Computed values

F6FeTi (P-1, No. 2), at 300 K; r2SCAN+U; third-order force as a percentage of the second-order force for classical thermal displacements 21; percentage of the inverse lifetime of heat-carrying phonons due to four-phonon collisions 19; Wigner coherence term as a percentage of total κ_L 17
half-Heusler CoNbSn, at 600 K; r²SCAN; third-order force as a percentage of the second-order force for classical thermal displacements 17; percentage of the inverse lifetime of heat-carrying phonons due to four-phonon collisions 6; Wigner coherence term as a percentage of total κ_L 1
nickel(II) metaphosphate (C2/c, No. 15), at 600 K; r2SCAN+U; third-order force as a percentage of the second-order force for classical thermal displacements 17; percentage of the inverse lifetime of heat-carrying phonons due to four-phonon collisions 22; Wigner coherence term as a percentage of total κ_L 14
Hf2Pt4Sb4Zr (I-42m, No. 121), at 300 K; r²SCAN; third-order force as a percentage of the second-order force for classical thermal displacements 15; percentage of the inverse lifetime of heat-carrying phonons due to four-phonon collisions 3; Wigner coherence term as a percentage of total κ_L 1
Na2Zn(SeO4)2·2H2O (P-1, No. 2), at 300 K; r²SCAN; third-order force as a percentage of the second-order force for classical thermal displacements 19; Wigner coherence term as a percentage of total κ_L 27
PtSSi (Pca2_1, No. 29), at 300 K; r²SCAN; third-order force as a percentage of the second-order force for classical thermal displacements 11; percentage of the inverse lifetime of heat-carrying phonons due to four-phonon collisions 4; Wigner coherence term as a percentage of total κ_L 0.00
Cu2SeSiTe2 (Cmc2_1, No. 36), at 300 K; r²SCAN; third-order force as a percentage of the second-order force for classical thermal displacements 23; percentage of the inverse lifetime of heat-carrying phonons due to four-phonon collisions 13; Wigner coherence term as a percentage of total κ_L 2
AlCrGd3S7 (P1, No. 1), at 600 K; r²SCAN; third-order force as a percentage of the second-order force for classical thermal displacements 25; percentage of the inverse lifetime of heat-carrying phonons due to four-phonon collisions 9; Wigner coherence term as a percentage of total κ_L 40
GdFeO3-type O3SmTi, at 600 K; r2SCAN+U; third-order force as a percentage of the second-order force for classical thermal displacements 20; percentage of the inverse lifetime of heat-carrying phonons due to four-phonon collisions 8; Wigner coherence term as a percentage of total κ_L 21
columbite calcium metaniobate, at 300 K; r²SCAN; third-order force as a percentage of the second-order force for classical thermal displacements 15; percentage of the inverse lifetime of heat-carrying phonons due to four-phonon collisions 7; Wigner coherence term as a percentage of total κ_L 14
CuPtRhS4 (Imma, No. 74), at 600 K; r²SCAN; third-order force as a percentage of the second-order force for classical thermal displacements 20; percentage of the inverse lifetime of heat-carrying phonons due to four-phonon collisions 17; Wigner coherence term as a percentage of total κ_L 3
Ba3OSn (Imma, No. 74), at 300 K; r2SCAN+rVV10; third-order force as a percentage of the second-order force for classical thermal displacements 18; percentage of the inverse lifetime of heat-carrying phonons due to four-phonon collisions 17; Wigner coherence term as a percentage of total κ_L 18
Ba7Cl2F12 (P-6, No. 174), at 300 K; r²SCAN; third-order force as a percentage of the second-order force for classical thermal displacements 21; percentage of the inverse lifetime of heat-carrying phonons due to four-phonon collisions 16; Wigner coherence term as a percentage of total κ_L 29
defect chalcopyrite CdAl2S4 (I-4), at 600 K; r²SCAN; third-order force as a percentage of the second-order force for classical thermal displacements 25; percentage of the inverse lifetime of heat-carrying phonons due to four-phonon collisions 17; Wigner coherence term as a percentage of total κ_L 4
In2Se5 (I4/m, No. 87), at 600 K; r2SCAN+rVV10; third-order force as a percentage of the second-order force for classical thermal displacements 26; percentage of the inverse lifetime of heat-carrying phonons due to four-phonon collisions 20; Wigner coherence term as a percentage of total κ_L 12
NiCr3S6 (R-3), at 300 K; r²SCAN; third-order force as a percentage of the second-order force for classical thermal displacements 17; percentage of the inverse lifetime of heat-carrying phonons due to four-phonon collisions 7; Wigner coherence term as a percentage of total κ_L 4